DFT results

amorphous Hf52Ti48 oxide; r²SCAN (remark: a learned potential made the glass); dielectric constant κ (static): 25.956
amorphous As18Ge14Se68; r²SCAN (remark: a learned potential made the glass); dielectric constant κ (static): 8.595
amorphous tantalum titanium oxide (Ti/(Ta+Ti) = 0.2); r²SCAN (remark: a learned potential made the glass); dielectric constant κ (static): 18.272
amorphous Hf52Zr24Ta15Al9 oxide; r²SCAN (remark: a learned potential made the glass); dielectric constant κ (static): 20.393
amorphous silicon magnesium oxide (Mg/(Si+Mg) = 0.16); r²SCAN (remark: a learned potential made the glass); dielectric constant κ (static): 4.542
amorphous SiAlON (23.6 at.% Si, 15.7 at.% Al, 40.7 at.% O and 20 at.% N); r²SCAN (remark: a learned potential made the glass); dielectric constant κ (static): 7.04
amorphous hafnium aluminum titanium oxide (Al/(Hf+Al+Ti) = 0.34, Ti/(Hf+Al+Ti) = 0.07); r²SCAN (remark: a learned potential made the glass); dielectric constant κ (static): 16.643
amorphous zinc silicon indium gallium oxide (Si/(Zn+Si+In+Ga) = 0.24, In/(Zn+Si+In+Ga) = 0.12, Ga/(Zn+Si+In+Ga) = 0.08); r²SCAN (remark: a learned potential made the glass); dielectric constant κ (static): 10.768
amorphous tin zinc silicon oxide (Zn/(Sn+Zn+Si) = 0.25, Si/(Sn+Zn+Si) = 0.2); r²SCAN (remark: a learned potential made the glass); dielectric constant κ (static): 12.5
amorphous SiBaON (27.4 at.% Si, 16.1 at.% Ba, 27.7 at.% O and 28.8 at.% N); r²SCAN (remark: a learned potential made the glass); dielectric constant κ (static): 11.125
amorphous Zr57Ti43 oxide; r²SCAN (remark: a learned potential made the glass); dielectric constant κ (static): 31.669
amorphous aluminum hafnium zirconium oxide (Hf/(Al+Hf+Zr) = 0.14, Zr/(Al+Hf+Zr) = 0.05); r²SCAN (remark: a learned potential made the glass); dielectric constant κ (static): 11.212
amorphous titanium hafnium tantalum niobium oxide (Hf/(Ti+Hf+Ta+Nb) = 0.3, Ta/(Ti+Hf+Ta+Nb) = 0.26, Nb/(Ti+Hf+Ta+Nb) = 0.13); r²SCAN (remark: a learned potential made the glass); dielectric constant κ (static): 20.888
amorphous Si66Mg34 oxide; r²SCAN (remark: a learned potential made the glass); dielectric constant κ (static): 5.618
amorphous zirconium lanthanum hafnium strontium oxide (La/(Zr+La+Hf+Sr) = 0.3, Hf/(Zr+La+Hf+Sr) = 0.21, Sr/(Zr+La+Hf+Sr) = 0.08); r²SCAN (remark: a learned potential made the glass); dielectric constant κ (static): 21.444
amorphous aluminum strontium oxide (Sr/(Al+Sr) = 0.26); r²SCAN (remark: a learned potential made the glass); dielectric constant κ (static): 9.641